formula, space group, theory, avg. Bader vol. (Ca) [Å3], avg. Bader vol. (As) [Å3]
CaAs2, "Pnma, orthorhombic", r2SCAN, 14.0, 27.7